Computed values

compound	space group	theory	result
PdSr6Zn	P-31c	r2SCAN	magnitude of e²qQ/h at the Pd site 4.77 MHz; highest pure quadrupole resonance frequency of palladium 1.43 MHz; Vzz(Zn) 0.22 ×10²¹ V/m²; asymmetry parameter η of the Zn EFG tensor 0.00; magnitude of e²qQ/h at the Zn site 0.660 MHz; highest pure quadrupole resonance frequency of zinc 0.198 MHz
Au3BaP	Cmcm	r2SCAN	450 nm reflectance 42 %; 550 nm reflectance 48 %; 633 nm reflectance 50 %; 650 nm reflectance 49 %